Calculated properties

| formula | symmetry | functional | remark | result |
|---|---|---|---|---|
| O2PbZr3 | Pc | r2SCAN+rVV10 | the magnetic order is undecided | net magnetic moment 0.16 μB/formula unit |
| CaFe4Sb12 skutterudite | - | DFT-r2SCAN | in its own antiferromagnetic order | magnetic moment per formula unit 0.00 μB |